DFT results

Within r²SCAN, Sc$_{2}$PdGe$_{2}$ (C2/m) is found to have an E$_{f}$ of -0.9 eV per atom.

Within r²SCAN, Ba6IrGa (Pm) is found to have a shortest Ir–Ga bond length of 2.50 Å, a shortest Ba–Ir bond length of 2.94 Å, a shortest Ba–Ga bond length of 3.41 Å and a nearest-neighbour spacing d(Ba–Ba) of 3.75 Å.

Mg2IrSn (P63/mmc) was studied in r²SCAN, where its bulk modulus K equals 103 GPa.

a vertical MoS$_{2}$/GeH heterostructure of monolayers was studied in r2SCAN+rVV10 with HSE06 band edges (remark: this method failed a lab check: barrier for holes), where its valence-band offset (GeH minus MoS$_{2}$) equals 1.15 eV.

Cd$_{2}$Mg$_{4}$S$_{2}$Te$_{3}$Se (Cm) was studied in r²SCAN, where its hole conductivity effective mass (directional harmonic mean) equals 0.398 m_e.

the Pd (111)/single-layer MoTe$_{2}$ junction was studied in r2SCAN+rVV10, where its W$_{ad}$ (unrelaxed) equals 1.59 J m⁻², its interface distance d equals 2.43 Å, its work function Φ of the contact equals 5.37 eV and its ΔE$_{vac}$ on adding the sheet equals -0.857 eV.

Sc$_{5}$ZrRh$_{4}$ (P4/mmm) was studied in r²SCAN, where its electron occupation of the 3d subshell per scandium atom equals 1.8, its band center ε_3d − E$_{F}$ of occupied Sc states equals -2.38 eV, its electron occupation of the 4d subshell per zirconium atom equals 3.3, its band center ε_4d − E$_{F}$ of occupied Zr states equals -1.02 eV, its electron occupation of the 4d subshell per rhodium atom equals 8.4 and its band center ε_4d − E$_{F}$ of occupied Rh states equals -2.94 eV.

MnPtNi$_{4}$ (Cmmm) (-0.75% uniaxial strain along [100]) was studied in HSE06, where its average DOS within approximately ±0.2 eV of the Fermi level equals 0.288 states/eV per atom, its near-E$_{F}$ spin polarization equals -25.55 %, its largest local spin magnetic moment μ$_{spin}$ equals 4.164 μB, its elastic strain energy equals 0.295 meV/atom and its uniaxial stress σ (positive in tension) equals -0.920 GPa.

A-site-ordered perovskite SrCu$_{3}$Sn$_{4}$O$_{12}$ (at 600 K) was studied in r²SCAN, where its cubic anharmonic force as a percentage of the harmonic force at classical thermal displacements equals 22 and its percentage of lattice thermal conductivity from wave-like tunnelling equals 11.

the NiAs-type scandium monotelluride (11$\bar{2}$0) surface (6.1 Å film) was studied in PBEsol, where its average DOS within approximately ±0.2 eV of the Fermi level equals 0.823 states/eV per atom.

Within r²SCAN, calcium nitride (Ca$_{3}$N$_{2}$) (R$\bar{3}$c) (at 300 K) is found to have a cubic anharmonic force as a percentage of the harmonic force at classical thermal displacements of 16, a percentage contribution of four-phonon processes to the scattering of heat-carrying phonons of 3 and a percentage of lattice thermal conductivity from wave-like tunnelling of 5.

Within HSE06, Mo 3d5/2 in Mo$_{2}$SeS$_{3}$ (P3m1) is found to have a BE relative to the VBM of 227.62 eV.

A neutral In-on-Ru antisite in Y2RuIn3 (P63/mmc) (36-atom cell) was studied in r²SCAN, where its average DOS within approximately ±0.4 eV of the Fermi level equals 0.493 states/eV per atom.

Holes in ZnSc2S4 (Fd-3m) was studied in HSE06 with spin–orbit coupling, where its thermopower at room temperature for a doping level of 1e+18 cm⁻³ equals 525 μV K⁻¹, its thermopower at room temperature for a doping level of 1e+19 cm⁻³ equals 330 μV K⁻¹, its thermopower at room temperature for a doping level of 1e+20 cm⁻³ equals 158 μV K⁻¹ and its thermopower at room temperature for a doping level of 1e+21 cm⁻³ equals 54 μV K⁻¹.

Cu$_{2}$OF$_{2}$ (Fddd) was studied in r2SCAN shifted to the HSE06 gap, where its n$_{∞}$ equals 1.69, its high-frequency dielectric constant equals 2.87, its refractive index at a wavelength of 589 nm equals 1.74, its birefringence Δn at long wavelengths equals 0.164, its birefringence (λ = 589 nm) equals 0.186 and its V$_{d}$ equals 20.

Within r²SCAN, Ta$_{5}$VMo$_{6}$ (Immm) is found to have a resistivity–mean free path product along the worst axis of 8.45 ×10⁻¹⁶ Ω m².

Within r2SCAN with HSE06 band edges, Sc$_{3}$CoC$_{4}$/ZnO (10$\bar{1}$0) (remark: this method failed its lab check) is found to have an n-type Schottky barrier of -0.12 eV and a p-type Schottky barrier of 2.62 eV.

CsLiCdO$_{2}$ (C2/m) was studied in r2SCAN shifted to the HSE06 gap, where its n$_{∞}$ equals 1.91, its high-frequency dielectric constant equals 3.65, its refractive index at a wavelength of 589 nm equals 1.98, its birefringence Δn at long wavelengths equals 0.077, its birefringence (λ = 589 nm) equals 0.102 and its V$_{d}$ equals 14.

Within r2SCAN+rVV10, Rb$_{3}$LiU$_{2}$Se$_{6}$ (C2/m) is found to have an average QTAIM atomic volume of Rb of 28.3 Å³, an average QTAIM atomic volume of Li of 4.5 Å³, an average QTAIM atomic volume of U of 21.0 Å³ and an average QTAIM atomic volume of Se of 38.7 Å³.

Na$_{2}$AuO$_{2}$ (I4/mmm) was studied in HSE06, where its theoretical band gap equals 0.0 eV.

Within LC-ωPBE, Ga$_{2}$Al$_{2}$PAs$_{3}$ (P3m1) (+1% uniaxial strain along [0001]) is found to have a theoretical minimum vertical band gap of 6.703 eV, an elastic strain energy of 1.073 meV/atom and a uniaxial stress σ (positive in tension) of 1.807 GPa.

Within r2SCAN+rVV10, Tl$_{3}$ZnCl$_{5}$ (I4/mcm) is found to have an in-plane (ab) electron effective mass of 0.58 m_e and an electron effective mass along [001] of 1.6 m_e.

ScNiGa (C2/m) was studied in r²SCAN, where its volume-specific absorption cross-section σ$_{abs}$/V of a small sphere in H₂O (400–700 nm) equals 18 μm²/μm³ and its volume-specific absorption cross-section σ$_{abs}$/V of a small sphere in H₂O (700–1350 nm) equals 6.0 μm²/μm³.

Within r²SCAN, the (100) surface of Mo3Sb7 (Im-3m) is found to have an electron work function of 4.7 eV.